Simulation summary

1. Fe₂Co₃Cu₃ (P4mm): DFT-PBE (remark: another spin order may be lower) net magnetic moment 10.15 μB per formula unit
2. CaNi₃O₆ (P6₃/m): r2SCAN+U net magnetic moment 0.00 μB per formula unit
3. Zr₂MnZn (P4/mmm): DFT-r2SCAN net magnetic moment 1.8 μB per formula unit
4. CeVO₄ (I4₁/amd): rVV10 net magnetic moment 1.00 μB per formula unit
5. Cu₂SnGeO₆ (R3): DFT-PBEsol (remark: another spin order may be lower) net magnetic moment 2.0 μB per formula unit
6. strontium hexaferrite (SrFe₁₂O₁₉): PBE+D3 (remark: D3 may have made this false) net magnetic moment 19.83 μB per formula unit
7. CsOsF₆ (R-3m): B1WC (remark: other calculations of this phase find no net moment) net magnetic moment 3.00 μB per formula unit
8. MnFe₅Ni (I4mm): DFT-r2SCAN (remark: another spin order may be lower) net magnetic moment 16.65 μB per formula unit
9. Mn₂GeO₄ (Cmcm): r2SCAN+U net magnetic moment 0.00 μB per formula unit
10. (C₄H₃O₂N₂F)(C₂H₃OF₃) (P2₁): r2SCAN+rVV10 net magnetic moment 0.00 μB per formula unit
11. NaIrP₂O₇ (P-31c): DFT-r2SCAN net magnetic moment 0.00 μB per formula unit
12. Cu₂MnSbS₄ (I-42m): DFT-PBEsol net magnetic moment 4.01 μB per formula unit
13. Li₂AuSn (F-43m): DFT-r2SCAN net magnetic moment 0.00 μB per formula unit
14. Y3MnAl4O12 (Ibca): r2SCAN+U (remark: the magnetic order is undecided) net magnetic moment 4.0 μB per formula unit
15. Na₅Co₂S₄Br (I4mm): DFT-r2SCAN net magnetic moment 0.00 μB per formula unit
16. Ba₂SrCo₃O₆ (P6₃22): PBE+U net magnetic moment 0.00 μB per formula unit
17. LaCoSb₂ (P4/nmm): r2SCAN+rVV10 (remark: other calculations of this phase find no net moment) net magnetic moment 1.32 μB per formula unit
18. CuTeF6 (C2/c): DFT-r2SCAN net magnetic moment 0.00 μB per formula unit
19. CsGdCdTe₃ (Cmcm): r2SCAN+rVV10 net magnetic moment 0.00 μB per formula unit
20. BaCaPb (P63/mmc): DFT-PBE net magnetic moment 0.00 μB per formula unit
21. pseudo-scheelite CsReO₄: r2SCAN+rVV10 net magnetic moment 0.00 μB per formula unit
22. Co₂WMoO₈ (P2): PBEsol+U (remark: another spin order may be lower) net magnetic moment 6.0 μB per formula unit
23. NbCo₂ (P6₃/mmc): AM05 net magnetic moment 0.8 μB per formula unit
24. Ba₂NiUO₆ (Fm-3m): r2SCAN+U (remark: the magnetic order is undecided) net magnetic moment 2.0 μB per formula unit